DFT results

## Zr6In2N in Fm-3m
r²SCAN results
remark: the magnetic order is undecided
net magnetic moment per formula unit: 1.0 μB

## GaMg$_{7}$ in P$\bar{6}$m2, No. 187
r²SCAN results
net magnetic moment per formula unit: 0.00 μB

## La5Pb3O in I4/mcm
r²SCAN results
net magnetic moment per formula unit: 0.98 μB

## Ba$_{2}$ClF$_{3}$ in P$\bar{3}$m1, No. 164
r²SCAN results
net magnetic moment per formula unit: 0.00 μB

## GeOF$_{2}$ in Pnma, No. 62
r2SCAN+rVV10 results
net magnetic moment per formula unit: 0.00 μB

## Fe$_{2}$Ca$_{2}$OS$_{2}$F$_{2}$ in I4/mmm, No. 139
HSE results
remark: another spin order may be lower
net magnetic moment per formula unit: 8.00 μB

## Na5LiCo2(CO3)2(PO4)2 in P1
r2SCAN+U results
net magnetic moment per formula unit: 0.00 μB

## InScSe$_{3}$ in I4mm, No. 107
r2SCAN+rVV10 results
net magnetic moment per formula unit: 0.00 μB

## V$_{4}$MgSe$_{8}$ in F$\bar{4}$3m, No. 216
r²SCAN results
net magnetic moment per formula unit: 6.00 μB

## NbZrN$_{2}$ in R$\bar{3}$m, No. 166
r²SCAN results
net magnetic moment per formula unit: 0.00 μB

## MgNa$_{3}$AsS in P2$_{1}$/m, No. 11
r2SCAN+rVV10 results
net magnetic moment per formula unit: 0.00 μB

## LaMnGe in P4/nmm
WC results
remark: other calculations of this phase find no net moment
net magnetic moment per formula unit: 1.81 μB

## Co$_{2}$TaMg in Fm$\bar{3}$m, No. 225
r2SCAN+SOC results
remark: other calculations of this phase find no net moment
net magnetic moment per formula unit: 1.02 μB

## WRu$_{3}$O$_{8}$ in Immm, No. 71
r²SCAN results
net magnetic moment per formula unit: 0.00 μB

## Ni$_{4}$MgO$_{8}$ in R$\bar{3}$m, No. 166
r2SCAN+U+rVV10 results
net magnetic moment per formula unit: 0.00 μB

## FeNi6Pd2 in C2/m
r²SCAN results
net magnetic moment per formula unit: 8.22 μB